{"compound": "ordered Ta₀.₅Nb₀.₅Al₃", "space_group": "No. 123", "method": "r2SCAN meta-GGA", "conventional cell volume (8 atoms) [Å³]": 125.6}
{"compound": "BiSb₃Se₂Te₄", "space_group": "No. 6", "method": "PET-OMAD-S+D3(BJ) (machine-learned potential)", "volume of the unit cell (10 atoms) [Å³]": 284.6}
{"compound": "GeSi₅", "space_group": "No. 156", "method": "GFN1-xTB (tight binding)", "cell volume V [Å³]": 133.9, "number of formula units Z": 1}
{"compound": "ordered NiSe₀.₂₅Te₀.₇₅", "space_group": "No. 187", "method": "MACE-MPA-0 (machine-learned potential)", "volume of the conventional unit cell [Å³]": 143.9, "number of atoms in the cell": 8, "volume per atom [Å³]": 17.98}
{"compound": "TiCu₂Al", "space_group": "No. 194", "method": "SevenNet-0 (machine-learned potential)", "unit cell volume [Å³]": 114.3, "number of atoms in the cell": 8}
{"compound": "ordered Ba₀.₅Ca₀.₅", "space_group": "No. 194", "method": "WC", "conventional cell volume [Å³]": 193.5, "number of atoms in the cell": 4, "volume per atom [Å³]": 48.39}
{"compound": "thorium(IV) selenide", "space_group": "No. 164", "method": "r²SCAN+rVV10", "cell volume V (Z = 1) [Å³]": 99.81}
{"compound": "Hf₃Si₃N₈", "space_group": "No. 146", "method": "DFT (PBEsol)", "unit cell volume (hexagonal axes) [Å³]": 481.6, "number of formula units Z": 3}
{"compound": "C14H8Br2", "space_group": "P21", "method": "r²SCAN+rVV10", "volume of the unit cell [Å³]": 535.7, "number of formula units Z": 2, "volume per atom [Å³]": 11.16}
{"compound": "Fe₃Co", "space_group": "No. 71", "method": "EAM (force field)", "volume of the conventional unit cell [Å³]": 92.28, "number of formula units Z": 2}
{"compound": "ilmenite sodium metaantimonate", "method": "DFT (PBEsol)", "cell volume (hexagonal axes, Z = 6) [Å³]": 394.9}
{"compound": "D022 vanadium trialuminide", "method": "MACE-MPA-0 (machine-learned potential)", "unit-cell volume [Å³]": 113.8, "number of atoms in the cell": 8}
{"compound": "Mn₂Fe₃In₃", "space_group": "No. 47", "method": "DFT (PBEsol)", "remark": "doubtful: it relaxed to a cell whose proportions differ from the given one's by over 8%", "unit cell volume [Å³]": 117.2, "number of atoms in the cell": 8}
{"compound": "Li₃PrSb₂", "space_group": "No. 164", "method": "r2SCAN meta-GGA", "volume of the unit cell [Å³]": 136.0, "number of atoms in the cell": 6}
{"compound": "SnSi4C5", "space_group": "R3m", "method": "r²SCAN+rVV10+SOC", "cell volume V (hexagonal axes) [Å³]": 341.3, "number of formula units Z": 3}
{"compound": "1T''-niobium(IV) telluride", "method": "r²SCAN+D4", "conventional cell volume (Z = 6) [Å³]": 484.7, "volume per atom [Å³]": 26.93}
{"compound": "LiPt", "space_group": "P-6m2", "method": "r2SCAN meta-GGA", "cell volume V (Z = 1) [Å³]": 27.20}
{"compound": "WGa₄", "space_group": "No. 229", "method": "r2SCAN meta-GGA", "unit cell volume [Å³]": 199.6, "number of formula units Z": 2}
{"compound": "Li₂BaSrGa₂N₄", "space_group": "No. 4", "method": "r2SCAN meta-GGA", "volume of the unit cell [Å³]": 281.6, "number of formula units Z": 2, "volume per atom [Å³]": 14.08}
{"compound": "ordered SrSi₁.₅Ge₀.₅", "space_group": "No. 25", "method": "DFT (PBEsol)", "volume of the conventional unit cell [Å³]": 138.7, "number of atoms in the cell": 6}
{"compound": "ZnMo₆Te₆", "space_group": "No. 5", "method": "r²SCAN+rVV10", "cell volume [Å³]": 659.4, "number of atoms in the cell": 26}
{"compound": "LaTi2Rh2", "space_group": "I4/mmm", "method": "r2SCAN meta-GGA", "cell volume V (Z = 2) [Å³]": 199.3}
{"compound": "K₂CrBr₄F", "space_group": "No. 123", "method": "r²SCAN+U", "volume of the conventional unit cell [Å³]": 231.4, "number of atoms in the cell": 8}
{"compound": "La2IrSi", "space_group": "Cmc21", "method": "r2SCAN meta-GGA", "unit cell volume (16 atoms) [Å³]": 396.6}
{"compound": "HfTaN₂", "space_group": "No. 123", "method": "DFT (PBE)", "unit cell volume [Å³]": 44.79, "number of formula units Z": 1}
{"compound": "TiNbN2", "space_group": "Pmmn", "method": "r2SCAN meta-GGA", "conventional cell volume [Å³]": 80.64, "number of atoms in the cell": 8, "volume per atom [Å³]": 10.08}
{"compound": "Li₂CaTa₂O₇", "space_group": "No. 139", "method": "DFT (PBEsol)", "volume of the unit cell (Z = 2) [Å³]": 279.7}
{"compound": "MgGeSi", "space_group": "No. 160", "method": "DFT (PBEsol)", "cell volume (hexagonal axes, 9 atoms) [Å³]": 178.7}
{"compound": "CaBi₄O₆Br₂", "space_group": "No. 139", "method": "BEEF-vdW", "volume of the unit cell (26 atoms) [Å³]": 543.4}
{"compound": "Ta₇Ir", "space_group": "No. 200", "method": "M06-SX", "unit cell volume [Å³]": 142.1, "number of atoms in the cell": 8}
{"compound": "In₂GaBAs₄", "space_group": "No. 25", "method": "DFT (PBEsol)", "unit cell volume [Å³]": 181.4, "number of formula units Z": 1}
{"compound": "LuAg₂", "space_group": "No. 191", "method": "DFT (PBEsol)", "volume of the unit cell [Å³]": 60.06, "number of atoms in the cell": 3}